r²SCAN gives Li2SrGeS4 (space group I-42m) a root-mean-square displacement of Li along one axis at 0 K of 0.095 angstrom, a root-mean-square displacement of Sr along one axis at 0 K of 0.046 angstrom, a root-mean-square displacement of Ge along one axis at 0 K of 0.041 angstrom and a root-mean-square displacement of S along one axis at 0 K of 0.055 angstrom.
r²SCAN gives MnPd3O8 (space group R-3m) a root-mean-square displacement of Mn along one axis at 0 K of 0.036 angstrom, a root-mean-square displacement of Pd along one axis at 0 K of 0.030 angstrom and a root-mean-square displacement of O along one axis at 0 K of 0.051 angstrom.
r²SCAN gives RbTlMgF4 (space group I4mm) a root-mean-square displacement of Rb along one axis at 0 K of 0.049 angstrom, a root-mean-square displacement of Tl along one axis at 0 K of 0.042 angstrom, a root-mean-square displacement of Mg along one axis at 0 K of 0.051 angstrom and a root-mean-square displacement of F along one axis at 0 K of 0.068 angstrom.
r²SCAN predicts that LaHfNbO6 (space group P-31c) has a root-mean-square displacement of La along one axis at 0 K of 0.037 angstrom, a root-mean-square displacement of Hf along one axis at 0 K of 0.031 angstrom, a root-mean-square displacement of Nb along one axis at 0 K of 0.034 angstrom and a root-mean-square displacement of O along one axis at 0 K of 0.057 angstrom.
r²SCAN predicts that Sr2PrSbO6 (space group P21/c) has a root-mean-square displacement of Sr along one axis at 0 K of 0.042 angstrom, a root-mean-square displacement of Pr along one axis at 0 K of 0.032 angstrom, a root-mean-square displacement of Sb along one axis at 0 K of 0.028 angstrom and a root-mean-square displacement of O along one axis at 0 K of 0.060 angstrom.
r2SCAN+rVV10 predicts that I-Cu2WSe4 has a root-mean-square displacement of Cu along one axis at 0 K of 0.049 angstrom, a root-mean-square displacement of W along one axis at 0 K of 0.031 angstrom and a root-mean-square displacement of Se along one axis at 0 K of 0.045 angstrom.
r²SCAN gives Sr3VN3 (space group Cmcm) a root-mean-square displacement of Sr along one axis at 0 K of 0.042 angstrom, a root-mean-square displacement of V along one axis at 0 K of 0.039 angstrom and a root-mean-square displacement of N along one axis at 0 K of 0.063 angstrom.
r²SCAN gives TiRuP (space group P-62m) a root-mean-square displacement of Ti along one axis at 0 K of 0.044 angstrom, a root-mean-square displacement of Ru along one axis at 0 K of 0.035 angstrom and a root-mean-square displacement of P along one axis at 0 K of 0.044 angstrom.